Task: estimate the rVV10 result for SnSi2Ge3 [C222_1, orthorhombic].
Answer: cell volume 600.3 Å³, number of atoms in the cell 24 and volume per atom 25.01 Å³

Task: estimate the PBE+U result for LaGd3O4Cl4 [Amm2, orthorhombic].
Answer: unit cell volume 441.8 Å³ and number of formula units Z 2

Task: estimate the r2SCAN50+SOC result for Zn6Te5O [Pm, monoclinic].
Answer: cell volume (12 atoms) 302.2 Å³ and volume per atom 25.19 Å³

Task: estimate the r2SCAN result for Li2F [P-3m1, trigonal].
Answer: unit-cell volume 35.54 Å³ and number of formula units Z 1